First-principles data

formula  space group  case  theory  remark  magnetization M [μB/atom]
rhombohedral NiCl3  R-3c, #167  -  r2SCAN  -  0.3
CeBiOSe2  P4/nmm  -  r2SCAN  -  0.0
tetragonal CrVNbN3  I4mm, #107  -  PBEsol  doubtful  0.2
HfFeGa2  Pnma  -  r2SCAN  -  0.0
VRuAs  Pnma  -  PBEsol  -  0.0
tetragonal Ti2WFe3  P4/mmm, #123  -  r2SCAN  doubtful  0.5
cubic K2NaMgF6  Fm-3m, #225  -  r2SCAN  -  0.1
tetragonal VNi2Pt  I4/mmm, #139  -  r2SCAN  -  0.0
Li2SrCr2Se5  P3m1  -  r2SCAN  the magnetic order is undecided  0.6
Mn2GeCl6  C2/m  on the lattice of Mn2GeBr6  HISS  -  1.1
triclinic K2H4FeS2O10  P-1, #2  -  TASK  -  0.2
Ga4Te3S  P63mc  -  r2SCAN+rVV10  -  0.0
rhombohedral ordered Mg1.5Zn0.5VO4  R-3m, #166  -2.4% uniaxial strain along [0001]  PBEsol  -  0.1
trigonal NaBaVF6  P312, #149  -  r2SCAN+U  -  0.2
tetragonal Fe3Rh4Si  I4/mmm, #139  -  r2SCAN  -  1.6
monoclinic K2CrPu2Se6  C2/m, #12  -  r2SCAN+rVV10  -  1.1